{"formula": "ordered Mg0.125Zn0.875O", "sg": "Cm, no. 8", "case": "fluorine on the oxygen site (F_O), site 2a at 0.78 0 0.67, in the growth that favours it most", "xc": "r²SCAN with HSE06 band edges", "remark": "further charges may be stable", "formation energy with Fermi level in mid gap [eV]": -0.27}
{"formula": "MnAg2Cs3Cl8", "sg": "P-3m1, no. 164", "xc": "r²SCAN+U+rVV10", "plasma frequency [eV]": 0.77, "rms Fermi velocity [×10⁵ m/s]": 2.13, "resistivity times mean free path [×10⁻¹⁶ Ω m²]": 187, "lowest plasma frequency [eV]": 0.09, "highest plasma frequency [eV]": 0.94, "resistivity times mean free path along best axis [×10⁻¹⁶ Ω m²]": 125}